[PBEsol] Al₅BN₆ in R3: unit cell volume (hexagonal axes, Z = 3) = 345.8 Å³
[r2SCAN] Hf₂Ge in I4/mcm: unit cell volume = 230.4 Å³, number of formula units Z = 4
[r2SCAN] V₂MnO₄ in I4₁/amd: unit cell volume = 304.4 Å³, number of formula units Z = 4
[r2SCAN] Cr₆CaS₈ in R-3: unit cell volume (hexagonal axes) = 823.9 Å³, number of formula units Z = 3, volume per atom = 18.31 Å³
[LDA] Hf₄CN₃ in Pm-3m: unit cell volume (8 atoms) = 90.67 Å³
[r2SCAN] SrZn2F6 in P-31m: unit cell volume (9 atoms) = 127.3 Å³, volume per atom = 14.14 Å³
[PBE] AlGaSb₂ in R3m: unit cell volume (hexagonal axes) = 361.9 Å³, number of formula units Z = 3
[r2SCAN+rVV10] AmKSe₂ in R-3m: unit cell volume (hexagonal axes, Z = 3) = 358.9 Å³
[r2SCAN] Pb₂Mg₄CaGe in Amm2: unit cell volume = 434.9 Å³, number of formula units Z = 2, volume per atom = 27.18 Å³
[r2SCAN+rVV10] HgFr₂Cl₄ in I4/mmm: unit cell volume = 490.0 Å³, number of formula units Z = 2
[r2SCAN] AlRu₂Sc₃ in P4/mmm: unit cell volume (Z = 1) = 104.4 Å³
[r2SCAN] Ti₂CuAs₃ in P-4m2: unit cell volume = 96.51 Å³, number of atoms in the cell = 6